Simulation summary

GaSeF (No. 58) / r2SCAN and r2SCAN+rVV10 / static dielectric constant: 9.6
BaMg₃GeN₄ (No. 2) / r2SCAN+U ΔSCF, scaled to measurement / estimated energy of Ce³⁺'s lowest 4f-5d absorption: 2.39 eV
La₂W₂O₉ (No. 2) / Boltzmann equation in the hybrid HSE06 / share of the lattice thermal conductivity that is tunnelling between modes at 300 K by the Boltzmann equation in HSE06: 22.75 % / ratio of the best direction's lattice thermal conductivity to the worst's at 300 K by the Boltzmann equation in HSE06: 1.67 / lattice thermal conductivity in its worst direction at 300 K by the Boltzmann equation in HSE06: 1.50 W/(m K) / mean width of the phonons, as a share of their frequency, at 300 K by the Boltzmann equation in HSE06: 2.93 % / mean lattice thermal conductivity in HSE06 at 300 K: 2 W/(m K)
HfZrFeGe₂ (No. 12) / r²SCAN / bulk modulus: 141 GPa
NaSnP (P63mc), at 600 K / r2SCAN+rVV10 / median free path (heat carriers): 11 nm / median speed (heat carriers): 2.0 km/s / median lifetime (heat carriers): 5.3 ps
YCo₄ (No. 139) / r²SCAN / elastic constant (C11): 198 GPa / elastic constant (C12): 86.6 GPa / elastic constant (C13): 110 GPa / elastic constant (C33): 196 GPa / elastic constant (C44): 63.8 GPa / elastic constant (C66): 49.1 GPa
rutile germanium dioxide, -2.25% biaxial (110) strain at constant perpendicular cell length / OFR2 / energy relative to the unstrained cell: 21.78 meV/atom / mean in-plane stress, positive in tension: -17.53 GPa
Rb₂LiFeCl₆ (No. 225) / HSE / calculated least direct gap: 2.92 eV
AgInGeSe₄ (No. 82) / r2SCAN with spin–orbit coupling / undoped Seebeck coefficient (a, 900 K): -563 μV/K / undoped Seebeck coefficient (c, 900 K): -521 μV/K
Rb₂IrTe₃O₁₂ (No. 12) / r2SCAN shifted to the HSE06 gap / refractive index at 589 nm (at 19° from a): 1.83 / refractive index at 589 nm (along b): 1.88 / refractive index at 589 nm (at 15° from c): 2.14
SrRu₂O₆ (No. 162) / r2SCAN with spin–orbit coupling / magnetic anisotropy constant: 3.28 MJ/m³ / magnetic anisotropy energy: 1.3 meV per magnetic atom
SrCa₈Pd₆ (No. 148), (112̄0) slab, 8.6 Å thick / SCAN+rVV10 / density of states within about 0.2 eV of the Fermi level: 0.289 states/eV per atom
SrMgZnSn₂ (No. 119) / r²SCAN / electrons per atom (filled shells, Zn 3d): 10 / band centre from the Fermi level (filled shells, Zn 3d): -7.87 eV / electrons per atom (filled shells, Sn 5s): 1.6 / band centre from the Fermi level (filled shells, Sn 5s): -7.95 eV / electrons per atom (filled shells, Sn 5p): 3.9 / band centre from the Fermi level (filled shells, Sn 5p): -2.77 eV
Ca5Zn2Sn (I4/mcm) / r²SCAN / volume: 29.9 Å³ per atom
TaCr3S8 (R-3m), neutral S vacancy (next to 3 Cr), 24-atom cell / AM05 / density of states within about 0.4 eV of the Fermi level: 0.436 states/eV per atom / spin polarisation near the Fermi level: 77.76 % / net spin moment of the cell: 15.97 μB / largest spin moment on one atom: 2.855 μB
Sr₂Ir₂Zn₃Ga (No. 8) / r²SCAN / electrons per atom (filled shells, Ga 4p): 2.6 / band centre from the Fermi level (filled shells, Ga 4p): -2.96 eV
Fm-3m Ni(110) on F-43m CdSe(110) / r2SCAN+rVV10 with HSE06 band edges (remark: this method failed a lab check: a barrier's change between two metals on one substrate) / electron barrier: -0.268 eV / hole barrier: 1.66 eV
Ba₃SrN₂F₂ (No. 8) / r2SCAN with spin–orbit coupling (remark: The undoped crystal's own electrons and holes change the coefficient by 10 μV/K or more up to 10¹⁸ per cm³ at 900 K, and the second set's often at heavier doping and lower temperature too. Those values hang on the gap, and on giving electrons and holes the same relaxation time. r2SCAN usually makes a gap too narrow. HSE06 gives these bands a gap of 2.14 eV; The holes are so heavy that they may hop rather than move in bands, which the calculation assumes) / undoped Seebeck coefficient with scattering by density of states (900 K): -812 μV/K
Ca₃SbO₆ (No. 148) / r²SCAN / states at the Fermi level: 0.69 per eV per atom
Ta₅WMo₆ (No. 71) / r²SCAN / bulk modulus: 251 GPa
ordered GeSe₀.₅S₁.₅ (No. 8), CB electrons / r2SCAN with spin–orbit coupling / highest power factor over relaxation time (with a coefficient of at least 100 microvolt per K, 600 K): 8.6 ×10¹⁰ W/(m K² s) / highest power factor over relaxation time (with a coefficient of at least 100 microvolt per K, 900 K): 19 ×10¹⁰ W/(m K² s)
NaNiAsO₄ (No. 148) / r2SCAN+U / mean on site force constant (Na): 37 N/m / mean on site force constant (Ni): 215 N/m / mean on site force constant (As): 777 N/m / mean on site force constant (O): 259 N/m
Cd₄BeTe₅ (No. 82) / r2SCAN+rVV10 / bulk over shear modulus: 2.66 / longitudinal sound speed: 3.46 km/s / transverse sound speed: 1.73 km/s / mean sound speed: 1.94 km/s / Debye temperature: 183 K / minimum lattice thermal conductivity: 0.38 W/(m K)
cubic CaF₂(111) on a cubic Fe(111) substrate / r2SCAN+rVV10 (remark: this method missed its lab check) / static permittivity of the film's bulk crystal along the normal: 7.05 / electronic permittivity of the film's bulk crystal along the normal: 2.20